When Fe4GeAs3 (Pm) is calculated with r²SCAN, the Fe–As nearest-neighbor distance is 2.33 Å and the Fe–Ge nearest-neighbor distance is 2.38 Å.
When holes in α-BiB3O6 (C2) is calculated with r²SCAN + spin-orbit coupling, the (PF/τ)_max (300 K) is 8.7 ×10¹⁰ W/(m K² s), the (PF/τ)_max (600 K) is 18 ×10¹⁰ W/(m K² s) and the (PF/τ)_max (900 K) is 27 ×10¹⁰ W/(m K² s).
When yttrium cobalt germanide (YCoGe) (P4/nmm) is calculated with r²SCAN, the Vzz(Ge) is 1.28 ×10²¹ V/m², the η of the EFG at Ge is 0.74, the magnitude of e²qQ/h at the Ge site is 6.05 MHz and the highest Ge NQR frequency is 0.962 MHz.
When a slab model of the (100) surface of intermetallic Ta2NbAl2 (slab thickness of about 14 Å, surface indexed in the ordered cell) is calculated with r²SCAN, the density of states within about 0.2 eV of the Fermi energy is 0.577 states/eV per atom.
When the (11-20) Cd4HgS4Se surface (R3m) (film 4.2 angstroms in thickness) is calculated with r²SCAN+D3(BJ), the surface energy γ is 0.44 J/m^2.
We ran HSE06+D3 on Fe2P-type Pt2Ge (P-62m) and found that its a is 6.618 Å and its c is 3.478 Å. Measurements on Pt2Ge (P-62m) find a = 6.67, c = 3.52 Å (C22).
When tantalum arsenide (TaAs2) (P6222) is calculated with GGA-PBEsol, the density of states within about 0.4 eV of the Fermi energy is 0.520 states/eV per atom and the highest phonon frequency at q = 0 for the cell used in the calculation is 213.7 cm^-1.
When a neutral vacant manganese site in magnesium cobalt manganese oxide (Mg14CoMnO16) (P4/mmm) (Mn-rich growth conditions) is calculated with r²SCAN+U, the ΔEf is 2.19 eV.
We ran r²SCAN+rVV10 on intermetallic Sm3Au3Bi4 (I-43d) (300 K) and found that its lattice thermal conductivity is 1.3 W m-1 K-1, its isotopically pure lattice thermal conductivity is 1.4 W m-1 K-1, its lattice thermal conductivity κL for 100 nm grains is 0.90 W m-1 K-1, its lattice thermal diffusivity is 0.86 mm²/s, its heat capacity at constant volume (Cv) is 1.56 MJ/(m³ K) and its heat-capacity-weighted phonon–phonon linewidth in per cent of frequency is 1.6.
We ran HSE on zirconium selenide (Zr5Se4) (I4/m) and found that its calculated Eg is 0.00 eV.
When Y6Ge3Se2S (C2/m) (under biaxial strain of +1.5% in the (001) plane, other dimensions fixed) is calculated with SevenNet-l3i5 (machine-learned potential) (remark: without LO-TO splitting), the maximum zone-center phonon frequency (no LO-TO splitting) is 185 cm^-1.
When intermetallic Co2RhNi2Al5 (Amm2) ((010) plane strained biaxially by +1%) is calculated with TM, the density of states within about 0.2 eV of the Fermi energy is 0.544 states/eV per atom.
We ran r²SCAN+rVV10 on lanthanum scandium selenide (La3Sc2Se7) (C2/m) and found that its n(La 5d) per atom summed over filled states is 1.8, its n(La 4f) per atom summed over filled states is 0.2, its centre of gravity of the occupied La 4f states with respect to the Fermi energy is -2.98 eV, its n(Sc 3d) per atom summed over filled states is 1.7, its n(Se 4p) per atom summed over filled states is 4.6 and its centre of gravity of the occupied Se 4p states with respect to the Fermi energy is -3.84 eV.
When indium chromium selenide (InCrSe3) (Cmc21) is calculated with r²SCAN+rVV10, the elastic stiffness C11 is 101 GPa, the elastic stiffness C12 is 18.7 GPa, the elastic stiffness C13 is 38.0 GPa, the elastic stiffness C22 is 40.5 GPa, the elastic stiffness C23 is 16.4 GPa and the elastic stiffness C33 is 125 GPa.
When potassium silver plutonium sulfide (KAgPuS3) (P21/m) is calculated with r²SCAN+rVV10, the formation energy relative to the convex hull is 38 meV atom⁻¹, the cohesive energy (E_coh) is 4.20 eV/atom, the mass per unit volume is 5.32 g/cc and the formation energy per atom including spin-orbit coupling is -1.375 eV/atom.
When C4H6N6O3 (C2/c) (at 3 GPa) is calculated with r²SCAN+D3(BJ)-ATM, the calculated Eg is 2.43 eV.